Computed values

## BaCu2P2 (space group P4/nmm)
HSE06 results
unit cell volume (10 atoms): 182.3 Å³

## TiPtSe2Te2 (space group Cm)
rev-vdW-DF2 results
unit cell volume (12 atoms): 285.3 Å³

## Pb16Ti7SiO32 (space group Cm)
r2SCANh results
cell volume (112 atoms): 1977 Å³

## KBa2PtO6 (space group P4/mmm)
SevenNet-0 (machine-learned potential) results
volume of the conventional unit cell (Z = 1): 159.9 Å³

## CdPb4S5 (space group I4/mmm)
HSE06 results
volume of the conventional unit cell (Z = 2): 516.2 Å³

## HfVSn (space group P4/nmm)
r2SCAN results
unit-cell volume (6 atoms): 116.9 Å³

## FrPtCl6 (space group R-3m)
HSE06 results
volume of the unit cell (hexagonal axes, 24 atoms): 768.0 Å³

## SrCd2In (space group I4/mcm)
r2SCAN results
unit cell volume (16 atoms): 450.4 Å³

## CsNa2As (space group Pmmn)
r2SCAN results
volume of the unit cell (8 atoms): 271.3 Å³
volume per atom: 33.92 Å³

## BiTe2 (space group P-3m1)
vdW-DF3-opt2 results
cell volume: 406.7 Å³
number of atoms in the cell: 12

## CsPaO3 (space group Cmmm)
r2SCAN+rVV10 results
unit cell volume (Z = 4): 367.4 Å³

## B1 indium phosphide
PBE results
unit cell volume (Z = 4): 170.1 Å³

## SrCuZn2Ga (space group Imm2)
PET-MAD-S 1.6 (machine-learned potential) results
unit cell volume: 193.1 Å³
number of formula units Z: 2

## Mg2Sc2Pd5Pt7 (space group I-42m)
HSEsol results
cell volume: 480.0 Å³
number of formula units Z: 2

## Pt3Au2Ga2 (space group R-3m)
HISS results
volume of the unit cell (hexagonal axes, Z = 3): 343.7 Å³

## Ag2ClBr (space group Fmm2)
HSE06 results
unit cell volume (32 atoms): 1051 Å³

## YC4 (space group Pbam)
PBE results
volume of the conventional unit cell (20 atoms): 204.8 Å³

## Ti8Fe2ZnCd (space group I4/mmm)
MS-PBEl results
unit cell volume: 377.5 Å³
number of formula units Z: 2
volume per atom: 15.73 Å³

## PbMgF4 (space group Cmcm)
r2SCAN results
conventional cell volume (24 atoms): 322.0 Å³

## SrMnO2 (space group P6_3mc)
r2SCAN+U results
cell volume V: 125.4 Å³
number of formula units Z: 2

## LiNpSb2 (space group P4/nmm)
r2SCAN+rVV10 results
conventional cell volume: 199.6 Å³
number of atoms in the cell: 8

## LuAgTe2 (space group R3m)
r2SCAN+rVV10 results
cell volume V (hexagonal axes): 368.4 Å³
number of formula units Z: 3

## CuGa2AsS2 (space group I-4m2)
HSE06 results
conventional cell volume: 243.2 Å³
number of formula units Z: 2

## K4CaSb2 (space group R-3m)
PBE results
volume of the conventional unit cell (hexagonal axes): 1061 Å³
number of atoms in the cell: 21

## SnSi4O9 (space group C2)
MACE-MPA-0 (machine-learned potential) results
unit cell volume: 321.4 Å³
number of formula units Z: 2
volume per atom: 11.48 Å³

## Co2Pb3 (space group P-3m1)
PET-OMat-S (machine-learned potential) results
unit cell volume: 107.1 Å³
number of atoms in the cell: 5

## Mo3WS6 (space group Pm)
PBEsol results
unit-cell volume: 159.5 Å³
number of atoms in the cell: 10

## Na2NiRhO6 (space group R3)
r2SCAN+U results
unit cell volume (hexagonal axes): 343.5 Å³
number of atoms in the cell: 30
volume per atom: 11.45 Å³

## Ni2AgCu3 (space group Pm)
PBE results
unit-cell volume (Z = 1): 76.28 Å³

## Mn2Co3Ga (space group Cmmm)
r2SCAN results
volume of the conventional unit cell: 283.2 Å³
number of atoms in the cell: 24

## Zr2Pt3 (space group Cmcm)
PBEsol results
cell volume (Z = 4): 350.9 Å³

## Ti5W (space group Cmmm)
WC results
cell volume (Z = 2): 197.5 Å³